According to DFT (r2SCAN), lithium orthothiosilicate (Pnma) has a net magnetization of 0.00 μB/atom.

According to DFT (r2SCAN), the cesium rubidium potassium arsenide CsRbKAs7 (P1) has a mean atomic volume of 37.4 Å³/atom.

According to DFT (r2SCAN), the sodium barium iodide NaBaI3 (Cm) has a mean atomic volume of 44.6 Å³/atom.

At the r2SCAN+rVV10 level, the silver gold iodide AgAuI2 (I-42d) shows a computed Eg of 0.78 eV.

According to hybrid DFT (HSE06), ordered Ga0.5Al0.5As (P3m1) has a computed direct band gap of 1.581 eV.

At the PBE+D3(BJ) level, a 2D form of SnSSe (Cm) (2L) shows an energy of cleavage of 0.36 J/m2.

At the r2SCAN+rVV10 level, Cd2WS4Cl2 (C222) shows a computed Kane energy EP of the lowest direct interband transition of 0.02 eV.

According to hybrid DFT (HSE06), lutetium oxide (Pnma) has a net magnetization of 0.00 μB/atom.

At the PET-OMat-S (machine-learned potential) level, cadmium metaarsenate (P-31m) (at 6 GPa) shows a wavenumber of the lowest-lying optical phonon at the Brillouin zone centre (negative if imaginary) of 142.2 1/cm, a direction-averaged lattice contribution to the thermal conductivity at 300 K of 12.53 W/(m K), a basal-plane (⊥ c) lattice thermal conductivity at T = 300 K of 15.02 W/(m K), a lattice contribution to the c-axis thermal conductivity at 300 K of 7.538 W/(m K) and a mean κ_lat of the monoisotopic crystal at T = 300 K of 12.71 W/(m K).

At the DFT (r2SCAN) level, the Ba-Rh-Pt compound Ba2Rh3Pt (R-3m) (remark: the magnetic order is undecided) shows a net magnetization of 0.09 μB/atom.

At the DFT (PBEsol) level, barium monosilicide(001) (Cmcm) (10.2 Å thick film) shows an E_surf of 0.64 J/m2.

According to DFT (PBEsol), ScInN2 (P-4m2) has a computed direct band gap of 1.930 eV.

According to r2SCAN+rVV10, the mercury zinc chloride Hg2ZnCl4 (Pnma) has a calculated density of 4.89 g cm⁻³, an energy relative to the most stable decomposition products of 94 meV atom⁻¹ and a cohesive energy of 2.14 eV per atom.

At the hybrid DFT (HSE06) level, K2MgCl4 (I4/mmm) shows a computed smallest direct band-gap energy Eg,dir of 6.63 eV.

At the DFT (PBEsol) level, orthorhombic copper diselenide (remark: without LO-TO splitting) shows a maximum zone-center phonon frequency (no LO-TO splitting) of 262 1/cm.

According to PW91, lithium thiogallate(10-10) (P-3m1) (18.3 Å thick film) has a conduction band minimum below the vacuum level of 4.96 eV.